1. Al<sub>4</sub>NP<sub>2</sub>Sb in P-4m2, +1.6% biaxial strain in the (110) plane: hybrid DFT (HSE06) calculated band-gap energy 0.72 eV
2. BaAu<sub>2</sub>O<sub>4</sub>(101) deposited on MgAl<sub>2</sub>Se<sub>4</sub>(0001): r²SCAN+rVV10 work of separation 0.607 J/m2, minimum interfacial distance 1.78 Å, interface dipole potential -0.321 eV
3. Mg<sub>2</sub>Sc<sub>2</sub>Ir<sub>4</sub>B in I4/mmm: r²SCAN+SOC density of states N(E) averaged over approximately E<sub>F</sub> ± 0.2 eV 0.251 states/eV per atom
4. HfFe2SiC in Cmcm: hybrid DFT (HSE06) calculated band-gap energy 0.00 eV
5. Cu2SbAs in Amm2: DFT (r2SCAN) CIE 1976 lightness 83, a* value -3, CIE 1976 b* coordinate 6, C* (CIELAB color) 7
6. NaMnIO<sub>6</sub> in P312: r²SCAN+U mean atomic volume 12.4 A^3/atom
7. Ba<sub>10</sub>TiRu<sub>4</sub>O<sub>20</sub> in Fmm2: DFT (r2SCAN) d<sub>NN</sub>(Ti–O) 1.92 Å, d<sub>NN</sub>(Ru–O) 2.00 Å, d<sub>NN</sub>(Ba–O) 2.70 Å
8. SbAs<sub>3</sub> in Pmm2: DFT (r2SCAN) Sb 5s partial density of states at the Fermi level per eV per Sb atom 0.014, Sb 5p partial density of states at the Fermi level per eV per Sb atom 0.062, As 4s partial density of states at the Fermi level per eV per As atom 0.014, As 4p partial density of states at the Fermi level per eV per As atom 0.065
9. In3AlAs3Sb in R3m: DFT (r2SCAN) mean atomic volume 28.7 A^3/atom
10. Ni<sub>4</sub>CuZn in Cmmm: DFT (r2SCAN) mean atomic volume 11.0 A^3/atom
11. AgCr<sub>2</sub>Te<sub>4</sub>(100) surface in Fd-3m, terminated by a half layer of Ag, with 2 Te beneath: r²SCAN+rVV10 work function Φ 5.10 eV
12. Au5In in R32: hybrid DFT (HSE06) density of states N(E) averaged over approximately E<sub>F</sub> ± 0.2 eV 0.259 states/eV per atom
13. MgCd<sub>2</sub>Se<sub>3</sub> in Cc: DD-r²SCANH calculated lowest direct bandgap 2.746 eV
14. SrCrF<sub>6</sub> in Fm-3m: r²SCAN+U energy above hull (E<sub>hull</sub>) 43 meV per atom, ρ 2.77 g cm⁻³
15. AgGa in Pnma: DFT (r2SCAN) unscreened Drude plasma frequency ħω_p 5.90 eV, minimum unscreened plasma energy over polarizations 4.52 eV, lowest plasmon frequency 11.75 eV, LSPR quality factor −ε′/ε″ (λ = 633 nm) 0.64, solar absorptance of an opaque sample 28 %, fraction of daylight transmitted by a 10-nm-thick film 14 %
16. Ruddlesden-Popper Sr<sub>3</sub>Fe<sub>2</sub>O<sub>6</sub>: r²SCAN+U maximum local spin magnetic moment μ<sub>spin</sub> within a sphere 3.73 μB
17. Cs2AmCl6 in I4/mmm: r²SCAN+rVV10 Cs 5p orbital occupancy per atom 6.0, normalized first moment of the occupied Cs 5p projected density of states about the VBM -6.56 eV, Am 6d orbital occupancy per atom 2.2, Am 5f orbital occupancy per atom 6.0, normalized first moment of the occupied Am 5f projected density of states about the VBM -1.40 eV, Cl 3p orbital occupancy per atom 5.4
18. ScNbO4 in Pnc2, electrons: HSE06 + SOC Seebeck coefficient at 300 K and a carrier concentration of 1e+18 cm⁻³ -676 μV/K, Seebeck coefficient at 300 K and a carrier concentration of 1e+19 cm⁻³ -479 μV/K, Seebeck coefficient at 300 K and a carrier concentration of 1e+20 cm⁻³ -287 μV/K, Seebeck coefficient at 300 K and a carrier concentration of 1e+21 cm⁻³ -129 μV/K
19. Y<sub>4</sub>MgAg<sub>3</sub> in Pmmm: DFT (r2SCAN) Bader partial charge averaged over Y sites 1.45 e, Bader partial charge averaged over Mg sites -0.29 e, Bader partial charge averaged over Ag sites -1.84 e
20. V<sub>6</sub>CrPt in Amm2: DFT (r2SCAN) V 3d partial density of states at the Fermi level per eV per V atom 0.64, Cr 3d partial density of states at the Fermi level per eV per Cr atom 0.68, Pt 5d partial density of states at the Fermi level per eV per Pt atom 0.27
21. CaAl<sub>2</sub>Sb<sub>2</sub>O<sub>7</sub> in R32: DFT (r2SCAN) mean atomic volume 15.2 A^3/atom
22. Mn<sub>7</sub>F<sub>16</sub> in R-3: r²SCAN+U energy offset ΔE to the next same-spin valence band 0.01 eV
23. La<sub>2</sub>O<sub>2</sub>Te(103)/DyNiSb(110) heterojunction: r²SCAN+rVV10 with HSE06 band edges (remark: 4f levels left out) valence band step from DyNiSb to La<sub>2</sub>O<sub>2</sub>Te -0.997 eV, conduction band step from DyNiSb to La<sub>2</sub>O<sub>2</sub>Te 1.19 eV
24. Mn<sub>2</sub>CrGa in P4/mmm: DFT (r2SCAN) R(450 nm) 46 %, R(550 nm) 50 %, R(633 nm) 53 %, R(650 nm) 54 %
25. Rh<sub>2</sub>TeO<sub>6</sub> in P4<sub>2</sub>/mnm: HSE06 + SOC intrinsic thermopower at 900 K with a scattering rate proportional to the density of states -871 μV/K
26. CaY<sub>2</sub>Al<sub>9</sub> in R-3m: DFT (r2SCAN) interband part of Im ε(ω) at a photon energy of 3 eV 19, interband part of Im ε(ω) at a photon energy of 5 eV 4.7
27. Ti3Ga2O in P4132: DFT (r2SCAN) Ti 3d partial density of states at the Fermi level per eV per Ti atom 0.38, Ga 4s partial density of states at the Fermi level per eV per Ga atom 0.012, Ga 4p partial density of states at the Fermi level per eV per Ga atom 0.059, O 2p partial density of states at the Fermi level per eV per O atom 0.023
28. CaCu<sub>3</sub>MnRu<sub>3</sub>O<sub>12</sub> in R-3: r²SCAN+U spin polarisation P(E<sub>F</sub>) 100 %
29. YSc<sub>3</sub>Al<sub>8</sub> in R3m: DFT (r2SCAN) B<sub>0</sub> 92 GPa
30. SrBr2·2H2O in C2/c: DFT (r2SCAN) conduction-band effective mass 0.36 m_0
31. Cs<sub>2</sub>RbInP<sub>2</sub> in Ibam, C<sub>P</sub>: DD-RSH-CAM E(3+/2+) - E<sub>VBM</sub> 0.01 eV, E<sub>CBM</sub> - E(3+/2+) 1.90 eV, E(2+/+) - E<sub>VBM</sub> 0.63 eV, E<sub>CBM</sub> - E(2+/+) 1.29 eV, E(+/0) - E<sub>VBM</sub> 1.04 eV, E<sub>CBM</sub> - E(+/0) 0.88 eV
32. elpasolite (NH<sub>4</sub>)<sub>2</sub>NaCrF<sub>6</sub>: r²SCAN + SOC spin magnetization μ₀M 0.23 T